Computed values

## Re2O3(PO4)2 [Pnma]
DFT-r2SCAN results
net magnetic moment: 0.00 μB/formula unit

## O4TiV [P-42_1m, tetragonal]
DFT-r2SCAN results
remark: other calculations of this phase find no net moment
net magnetic moment: 1.00 μB per formula unit

## Na3TaSeS3 [R3c]
r2SCAN+rVV10 results
net magnetic moment: 0.00 μB/formula unit

## La6Lu3Ir [P63/mmc]
DFT-r2SCAN results
magnetic moment: 0.00 μB/formula unit

## KLiO5Si2 [P2_1, monoclinic]
DFT-HSE06 results
magnetic moment: 0.00 μB/formula unit

## C40 Si2V
vdW-DF-cx results
net magnetic moment: 0.00 μB per formula unit

## In3Pt2 [P6_3/mmc, hexagonal]
DFT-r2SCAN results
total magnetic moment per formula unit: 0.00 μB

## NSnTi2 [P6_3/mmc, hexagonal]
DFT-r2SCAN results
magnetic moment per formula unit: 0.00 μB

## AuLaO4Ru [Pmc2_1, orthorhombic]
DFT-r2SCAN results
total spin moment per formula unit: 0.00 μB

## RbPF6 [P63mc]
DFT-r2SCAN results
magnetic moment: 0.00 μB/formula unit

## CoFe [P4/mmm, tetragonal]
BLYP results
net magnetic moment: 3.95 μB per formula unit

## INaNi2O6 [R3, rhombohedral]
r2SCAN+U results
net moment: 0.00 μB/formula unit

## AlCo2Ge [Fm-3m, cubic]
DFT-r2SCAN results
total spin moment: 1.34 μB per formula unit

## CuK2NiO4 [Fdd2, orthorhombic]
r2SCAN+U results
total magnetic moment: 0.00 μB per formula unit

## CeGa2Ni [Cmmm, orthorhombic]
DFT-r2SCAN results
remark: the magnetic order is undecided
magnetic moment: 0.00 μB per formula unit

## CoTe [F-43m]
r2SCAN+rVV10 results
magnetic moment: 0.00 μB per formula unit

## AuBNi [Pmmm, orthorhombic]
DFT-r2SCAN results
total spin moment: 0.00 μB/formula unit

## NaS4ScSn [Pmma, orthorhombic]
DFT-r2SCAN results
net moment: 0.00 μB per formula unit

## GdIr2 [Fd-3m]
DFT-r2SCAN results
net magnetic moment per formula unit: 7.1 μB

## AlMo3O6 [P-1, triclinic]
DFT-r2SCAN results
magnetic moment: 0.00 μB/formula unit

## Ir3Sn4 [Pnma]
DFT-PBEsol results
magnetic moment per formula unit: 0.00 μB

## Hf10NiSnSb4 [I422]
DFT-r2SCAN results
total magnetic moment: 0.00 μB/formula unit

## Lu2Hf3N6 [C2/m]
DFT-PBEsol results
net magnetic moment: 0.00 μB per formula unit

## orthorhombic Ag2CrO4
DFT-r2SCAN results
net moment per formula unit: 0.00 μB